CuCoCr4S8 (F-43m) by r²SCAN -> unit cell volume 958.2 Å³, number of formula units Z 4
chalcostibite copper antimony disulfide by PBEsol -> unit cell volume (16 atoms) 320.0 Å³, volume per atom 20.00 Å³
CsCeCdSe3 (Cmcm) by PBE+D3 -> unit cell volume (Z = 4) 781.9 Å³
Ta2MoWS3Se5 (Cm) by rev-vdW-DF2 -> unit cell volume 488.2 Å³, number of atoms in the cell 24